First-principles data

At the SevenNet-l3i5 (machine-learned potential) level, Y<sub>8</sub>FeSb<sub>3</sub>TeSe<sub>3</sub> (C2/m, No. 12) shows a unit cell volume of 891.7 Å³ and a number of formula units Z of 2.